DFT results

crystal & space group & theory & quasiparticle band narrowing at the Fermi energy (G₀W₀ on top of r²SCAN) [%] & G0W0 occupied bandwidth (r2SCAN starting point) [eV] & quasiparticle renormalization factor Z at E$_{F}$ from G₀W₀ on top of r²SCAN \\
\hline
LiHf$_{2}$S$_{4}$ & Fd-3m & G0W0 from r2SCAN & 2 & 0.81 & 0.63 \\
Ba$_{3}$As$_{4}$O$_{12}$ & Im-3m & G0W0 from r2SCAN & -8 & 14.62 & 0.702 \\